Computed values

A vacancy on the Se sublattice in monoclinic RuPSe in P2$_{1}$/c was studied in HSE06, where its transition level above valence band (+1/0) equals 0.36 eV and its transition level below conduction band (+1/0) equals 0.46 eV.
Within r2SCAN+rVV10 with HSE06 band edges, Sb substituting for Se in orthorhombic tetraindium triselenide in Pnnm (4g site at (0.35, 0.1, 0)) is found to have a transition level above valence band (0/-1) of 0.01 eV and a transition level below conduction band (0/-1) of 0.59 eV.